{"compound": "Ti5Si4(101) [P41212]/Rb2O(110) [Fm-3m] interface, coincidence cell 2", "method": "r2SCAN+rVV10", "shortest distance across [Å]": 1.70, "interface dipole [eV]": 3.40}
{"compound": "LiAc2Pt4Si3", "space_group": "P-4m2", "method": "r2SCAN", "electrons per atom (filled shells, Ac 6d)": 2.3, "band centre from the Fermi level (filled shells, Ac 6d) [eV]": -3.29, "electrons per atom (filled shells, Ac 5f)": 0.5, "band centre from the Fermi level (filled shells, Ac 5f) [eV]": -3.38, "electrons per atom (filled shells, Pt 5d)": 9.0, "band centre from the Fermi level (filled shells, Pt 5d) [eV]": -3.80}
{"compound": "zircon GdVO4", "experiment": "density 5.48 g/cm³ (zircon, single crystal)", "method": "r2SCAN+U", "density [g/cm³]": 5.48, "energy above competing phases [meV/atom]": -204}
{"compound": "ordered Y3SbTe0.5Se1.5", "space_group": "C2/m, No. 12", "method": "r2SCAN+rVV10", "states at the Fermi level [per eV per atom]": 0.35}